DFT results

formula & space group & theory & thermal expansion coefficient along the c axis at 300 K from a machine-learned potential [×10⁻⁶ K⁻¹] \\
\hline
CuMn2AlTe4 & I-42m, no. 121 & a learned potential, quasi-harmonic to first order, on a structure that the potential relaxed and DFT didn't & 0.4 \\